Computed values

Al2O3 (space group Pna21) by r2SCAN => ΔEf -3.28 eV/atom; vs experiment: formation enthalpy = -1662.3 kJ/mol (κ, 298.15 K)
CsCo2Se2 (space group I4/mmm) by r2SCAN => mean atomic volume 23.4 Å³/atom
NiAs-type titanium monosulfide(10-10) slab by PBE => work function 3.95 eV
NaCaScF6 (space group P3, #143) by r2SCAN => mean atomic volume 11.2 Å³/atom
CaAlSiH (space group P3m1) by LDA => mean atomic volume 16.2 Å³/atom
MgSO4 (space group Pnma) by DD-r2SCANH => calculated bandgap 10.57 eV
KNaAl2S4 (space group I-4) by r2SCAN+rVV10 => calculated bandgap 4.06 eV
K2PdC6Sb2 (space group P-3m1, #164) by r2SCAN+rVV10 => net magnetic moment μ 0.00 Bohr magnetons per atom
barium carbonate (space group R3m, #160) by r2SCAN, static, by perturbation theory => powder average of the second-order non-linear coefficient d at zero frequency 2.46 pm/V, maximum co-polarised NLO coefficient d in the static limit 3.56 pm/V
NiCu2Pt (space group F-43m, #216) by MACE-MPA-0 (machine-learned potential) => min. optical phonon freq. at Γ (imag. as negative) 133.5 cm⁻¹
sodium gallium hydride (space group Cmcm, #63) by r2SCAN => calculated bandgap 1.99 eV
ordered GaSe0.5S0.5 (space group C2/m, #12), nanosheet, 1L by HSE06@PBE => calculated bandgap 3.05 eV
MoP (space group P-6m2), +0.8% uniaxial strain along [0001] by r2SCAN => average DOS within approximately ±0.2 eV of the Fermi level 0.366 states/eV per atom, mean Fermi speed 6.477 10⁵ m/s, strain energy Es 1.239 meV per atom, uniaxial tensile stress (negative in compression) 3.402 GPa
silicon difluoride (space group C2/m, #12) by r2SCAN+rVV10 => mean atomic volume 14.8 Å³/atom
MgBe5P4 (space group R3m, #160) by r2SCAN => mass density 2.32 g cm⁻³, atomisation energy per atom 3.84 eV/atom
Pd3Hg2O2 (space group R-3m, #166) by PBEsol => resistivity anisotropy ρ_max/ρ_min 6.00, phonon-limited resistivity along the most conductive direction at 300 K 14.37 μΩ cm